Calculated properties

| Crystal | Symmetry | Method | Result |
|---|---|---|---|
| Lu$_{3}$CdN | Pm$\bar{3}$m, No. 221 | r2SCAN | conventional cell volume 101.8 Å³; number of formula units Z 1 |
| In4AlB3Sb4As4 | Imm2 | PBE+D3(BJ) | cell volume 785.7 Å³; number of formula units Z 2 |
| AlTi3N5 | P3m1 | r2SCAN | volume of the unit cell 676.6 Å³; number of atoms in the cell 63 |
| In$_{2}$Pd$_{2}$Sc | P$\bar{3}$m1, No. 164 | r2SCAN | cell volume (5 atoms) 99.55 Å³ |
| LiNbO3-type TaLiO$_{3}$ | - | SCAN | volume of the conventional unit cell (hexagonal axes, Z = 6) 312.9 Å³ |
| Sn$_{8}$AuPt | C222, No. 21 | PBE | volume of the unit cell 512.6 Å³; number of atoms in the cell 20; volume per atom 25.63 Å³ |
| Rh$_{10}$GeAs$_{4}$ | R$\bar{3}$m, No. 166 | r2SCAN | unit cell volume (hexagonal axes, Z = 3) 692.1 Å³ |
| AgScS$_{2}$ | P3m1, No. 156 | r2SCAN | unit cell volume 83.50 Å³; number of atoms in the cell 4 |
| GaBiAg$_{2}$Se$_{4}$ | I$\bar{4}$, No. 82 | LDA | unit-cell volume 425.9 Å³; number of atoms in the cell 16; volume per atom 26.62 Å³ |
| Ti$_{3}$Fe$_{4}$Si | Im$\bar{3}$m, No. 229 | PBEsol | unit-cell volume (Z = 2) 187.7 Å³ |
| AlZn$_{5}$Cu$_{4}$ | R$\bar{3}$m, No. 166 | r2SCAN | unit cell volume (hexagonal axes) 383.4 Å³; number of formula units Z 3 |
| Bi$_{2}$Ba$_{2}$Sb | Immm, No. 71 | r2SCAN+rVV10 | volume of the unit cell 376.5 Å³; number of formula units Z 2 |